Computed values

Calculations on Cu2SnTe3 in #44 with r2SCAN+rVV10 yield a field gradient Vzz (Cu) of 1.78 ×10²¹ V/m², a field gradient's asymmetry (Cu) of 0.64, a quadrupole coupling size (Cu) of 9.48 MHz, a highest NQR line (Cu) of 5.05 MHz, a field gradient Vzz (Sn) of -7.81 ×10²¹ V/m² and a field gradient's asymmetry (Sn) of 0.75. Calculations on the Ca–N complex (Ca_La–N_O) in rhombohedral LAO in #167 with r²SCAN yield a binding energy (positive if they attract) (Ca_La(-1) + N_O(+4) → Ca_La–N_O(+3)) of 1.55 eV, a binding energy (positive if they attract) (Ca_La(-1) + N_O(+3) → Ca_La–N_O(+2)) of 1.03 eV, a binding energy (positive if they attract) (Ca_La(-1) + N_O(0) → Ca_La–N_O(-1)) of 0.03 eV and a binding energy (positive if they attract) (Ca_La(-1) + N_O(-1) → Ca_La–N_O(-2)) of -0.21 eV.